1. TaNb2Te2Se4 in P3m1: r2SCAN+rVV10 unit cell volume 223.7 Å³, number of formula units Z 1
2. hcp titanium: PBE unit cell volume (2 atoms) 34.77 Å³
3. PbSi9 in C2: PET-OMAD-S (machine-learned potential) unit cell volume (Z = 2) 332.0 Å³
4. Ba2MoN2 in Pnma, #62: r²SCAN unit cell volume 447.2 Å³, number of atoms in the cell 20
5. Ga2CCl2 in P-3m1, #164: r2SCAN+rVV10 unit cell volume (Z = 1) 79.18 Å³, volume per atom 15.84 Å³
6. AuAg2Sn3 in P6_3/mmc, #194: PBEsol unit cell volume (12 atoms) 269.3 Å³, volume per atom 22.44 Å³
7. Co3Ag in P-6m2, #187: EAM (force field) unit cell volume (4 atoms) 51.14 Å³, volume per atom 12.78 Å³
8. α-RhBi2: r²SCAN unit cell volume (Z = 4) 297.5 Å³
9. ScTi4Fe5 in P4/mmm, #123: r²SCAN unit cell volume (10 atoms) 130.8 Å³
10. TiSi3O8 in R3m: MACE-MPA-0 (machine-learned potential) unit cell volume (hexagonal axes) 682.9 Å³, number of atoms in the cell 36
11. Ni2SbTe2 in P6_3mc, #186: r²SCAN unit cell volume (Z = 8) 855.6 Å³
12. PdAu2Sn4 in C2/m, #12: r²SCAN unit cell volume (Z = 2) 322.5 Å³
13. Mn ferrite in R3m, #160: r2SCAN+U+rVV10 unit cell volume (hexagonal axes, Z = 6) 483.0 Å³
14. Hf4W3 in Imm2, #44: LDA unit cell volume (14 atoms) 253.4 Å³
15. copper vanadium telluride in P-42m, #111: r2SCAN+rVV10 unit cell volume (8 atoms) 196.4 Å³
16. Ag2Cu2TiTe4 in I-42m, #121: PBE0 unit cell volume (18 atoms) 487.2 Å³